Computed values

According to a symmetry test for piezoelectricity, K2 Se2 Te1 [Immm, #71] has a highest piezoelectric charge constant in shear of 0.0 pC/N.